## SrPtAl (P213)
r2SCAN meta-GGA results
formation energy relative to the convex hull: 0.0 meV/atom
cohesion energy: 4.63 eV atom⁻¹
total DOS at the Fermi energy: 0.41 per eV per atom
bare linear specific-heat coefficient γb: 2.88 mJ/(mol K²)
volumetric mass density: 6.79 g/cm^3
energy of formation including the spin-orbit interaction: -0.922 eV atom⁻¹

## Co4AgAl5 (P4/mmm)
PBEsol+DMFT results
electronic heat capacity coefficient: 16.92 mJ/(mol K²)